Task: estimate the r2SCAN+rVV10 result for TaPNCl7 (P21/c).
Answer: cohesive energy with SOC 3.78 eV per atom

Q: What does DFT-r2SCAN give for La8IrCu2 (C2/m)?
A: The cohesive energy with SOC is 4.30 eV per atom.